Calculated properties

r2SCAN with HSE06 band edges predicts that substitutional C on the O site in ε-Bi2O3 (Wyckoff position 8e at (0.13, 0.06, 0.83)) (remark: further charges may be stable) has a (+4/-2) level relative to the valence band maximum of 2.39 eV and a (+4/-2) level's depth below the conduction band minimum of 0.88 eV. r²SCAN gives ScTiIrO6 (space group P-31c) (remark: has imaginary modes; may be too low, without LO-TO splitting) a phonon cutoff frequency of 722 cm^-1. GGA-PBEsol gives Hf2HgI2Br2 (space group C2/m) a Debye temperature derived from elastic moduli of 122.7 K. r²SCAN gives NiAsP (space group P21/c) a reflectivity (450 nm) of 58 %, a reflectivity (550 nm) of 57 %, a reflectivity (633 nm) of 57 % and a reflectivity (650 nm) of 57 %. LDA gives hauerite (MnS2) (space group Pa-3) a spin magnetic moment of Mn of 0.98 Bohr magnetons. As measured, it has an ordered moment of 5 μB (for Mn, 4.2 K). GFN1-xTB (tight binding) gives In2Ga3Al3As8 (space group P3m1) (P3m1 order with 20% unlike pairs) a volume per atom of 23.4 A^3/atom. r²SCAN predicts that Sr4Pd4Al (space group P42/n) has a Sr 4d partial density of states at the Fermi level per eV per Sr atom of 0.48, a Pd 4d partial density of states at the Fermi level per eV per Pd atom of 0.14 and an Al 3p partial density of states at the Fermi level per eV per Al atom of 0.73. DD-RSH-CAM predicts that a vacancy on the Se sublattice in Cu3GaAl2Se6 (space group C2) (4c (0.08, 0.12, 0.17)) has a (+2/0) level relative to the valence band maximum of 0.81 eV, a (+2/0) level's depth below the conduction band minimum of 1.79 eV, a (0/-1) level relative to the valence band maximum of 1.70 eV, a (0/-1) level's depth below the conduction band minimum of 0.90 eV, a (-1/-2) level relative to the valence band maximum of 2.20 eV and a (-1/-2) level's depth below the conduction band minimum of 0.40 eV. r²SCAN predicts that ordered Cd0.4Zn0.6Se (space group Imm2) has a mass per unit volume of 5.418 g/cm³, an average nearest-neighbour interatomic distance of 2.494 Å, an a-axis length of 4.114 Å, a length of lattice vector b of 20.64 Å, a c lattice constant of 5.888 Å and a mean bond length between the Se site and its 4 nearest neighbours of 2.536 Å. r²SCAN gives HoPS4 (space group I41/acd) a bulk/shear modulus ratio of 1.78, a longitudinal sound velocity of 4.52 km/s, a transverse sound velocity of 2.56 km/s, a mean sound speed of 2.85 km/s, a TD of 300 K and a minimum phonon thermal conductivity of 0.67 W/(m·K). r2SCAN + SOC predicts that conduction electrons in ZnO (space group R3m) has a maximum power factor per unit relaxation time (PF/τ) at room temperature of 1.7 ×10¹⁰ W/(m K² s), a maximum power factor per unit relaxation time (PF/τ) at 600 K of 4.8 ×10¹⁰ W/(m K² s) and a maximum power factor per unit relaxation time (PF/τ) at 900 K of 8.8 ×10¹⁰ W/(m K² s). r²SCAN predicts that NiGa2 (space group I4/mmm) has a ħω_p of 6.7 eV, a ⟨v_F²⟩^(1/2) of 0.86 ×10⁶ m/s, a density of states at the Fermi level for both spins of 0.35 per eV per atom, an electron–phonon coupling constant λ of 0.39, an electron–phonon transport coupling constant λtr of 0.39 and a λtr-weighted median phonon energy of 15 meV.